r2SCAN0 gives cubic perovskite CsCaBr$_{3}$ a volume of the unit cell of 185.4 Å³ and a number of formula units Z of 1. r2SCAN+rVV10 predicts that CuAu$_{2}$TiSe$_{4}$ [No. 11] has a conventional cell volume (Z = 2) of 332.8 Å³. PBEsol predicts that GaAl$_{4}$Sb$_{2}$As$_{3}$ [No. 160] has a cell volume V (hexagonal axes) of 758.0 Å³ and a number of formula units Z of 3. HISS gives MoRu$_{3}$Si$_{4}$ [No. 146] a cell volume (hexagonal axes) of 310.9 Å³, a number of formula units Z of 3 and a volume per atom of 12.96 Å³.